r²SCAN run on Li3MgHf8Zr4N16 in I4/mmm finished: volume of the unit cell = 719.4 Å³, number of formula units Z = 2
r2SCAN+rVV10 run on Pt2CuAl in I4/mmm finished: volume of the unit cell (Z = 2) = 109.0 Å³
r²SCAN run on WMoSi2C4 in P3m1 finished: volume of the unit cell = 91.89 Å³, number of formula units Z = 1, volume per atom = 11.49 Å³
PBEsol run on Na2Te in Fm-3m finished: volume of the unit cell = 379.1 Å³, number of formula units Z = 4
r²SCAN run on MgGa2SiO6 in Aem2 finished: volume of the unit cell = 801.6 Å³, number of atoms in the cell = 80
r2SCAN+rVV10 run on BaBiF6 in R-3 finished: volume of the unit cell (hexagonal axes) = 728.2 Å³, number of atoms in the cell = 48, volume per atom = 15.17 Å³
PBEsol run on In3GaBi4 in P-4m2 finished: volume of the unit cell (8 atoms) = 290.8 Å³
SevenNet-l3i5+D3(BJ) (machine-learned potential) run on RbK3Zn2As2H2 in Pm finished: volume of the unit cell = 253.8 Å³, number of formula units Z = 1
r2SCANh run on Ca8HgGe15O40 in Cm finished: volume of the unit cell (128 atoms) = 1399 Å³, volume per atom = 10.93 Å³
LDA run on Sr2PdZn in R3m finished: volume of the unit cell (hexagonal axes, 12 atoms) = 368.9 Å³
r²SCAN run on Ni3InSn2 in P6/mmm finished: volume of the unit cell (Z = 1) = 102.1 Å³
PBEsol run on Cu3Ag in C2/m (remark: doubtful: it relaxed to a cell whose proportions differ from the given one's by over 8%) finished: volume of the unit cell = 101.9 Å³, number of atoms in the cell = 8
r²SCAN run on WFe2Ni6 in C2/m finished: volume of the unit cell = 203.6 Å³, number of formula units Z = 2, volume per atom = 11.31 Å³
GFN1-xTB (tight binding) run on InGaAl2P4 in I-42m finished: volume of the unit cell (16 atoms) = 362.5 Å³
PBE run on Tm4Mn2FeC6 in C2/m finished: volume of the unit cell (26 atoms) = 362.7 Å³
PBEsol run on CdSr2O3 in Immm finished: volume of the unit cell (12 atoms) = 184.6 Å³